Simulation summary

* RhBi$_{2}$ [Fm$\bar{3}$m, no. 225], spin-orbit: if heavy: Eliashberg theory (on r²SCAN's linear response, with PBEsol's spin-orbit correction) clean-limit coherence length (r2SCAN, with any SOC correction) 131 nm, λ$_{ep}$⟨(ħω)²⟩ in r²SCAN, including any correction for spin–orbit coupling 94 meV²